Mg(VO)4(PO4)4 (P1) by r2SCAN+U => effective density of valence states at 300 K 5.6e+20 per cm³, distance to the next valence band of its spin 0.42 eV, distance to the valence top of the other spin 1.46 eV
VWF6 (R-3) by r2SCAN+U => effective density of valence states at 300 K 2.2e+21 per cm³, distance to the next valence band of its spin 0.00 eV
FeV2S4 (P1) by r2SCAN meta-GGA => effective density of valence states at 300 K 1.5e+20 per cm³, distance to the next valence band of its spin 0.08 eV, distance to the valence top of the other spin 0.04 eV
USnCl6 (P-31c) by r2SCAN+U => effective density of valence states at 300 K 2.1e+19 per cm³, distance to the next valence band of its spin 0.00 eV, distance to the valence top of the other spin 0.35 eV
CsCuRhBr6 (C2) by r2SCAN+rVV10 => effective density of valence states at 300 K 6e+20 per cm³, distance to the next valence band of its spin 0.21 eV, distance to the valence top of the other spin 0.23 eV
La6RhGe2S14 (P1) by r2SCAN meta-GGA => effective density of valence states at 300 K 1.3e+20 per cm³, distance to the next valence band of its spin 0.87 eV, distance to the valence top of the other spin 0.79 eV
MnBO3 (C2/c) by r2SCAN+U => effective density of valence states at 300 K 7.7e+19 per cm³, distance to the next valence band of its spin 1.06 eV, distance to the valence top of the other spin 1.26 eV
K2NaEuCl6 (R-3m) by r2SCAN+rVV10 => effective density of valence states at 300 K 3.2e+20 per cm³, distance to the next valence band of its spin 0.00 eV, distance to the valence top of the other spin 0.21 eV